Computed values

## Sc6Fe2Hg (Immm), (011) surface
r2SCAN meta-GGA results
E_surf: 1.38 J/m²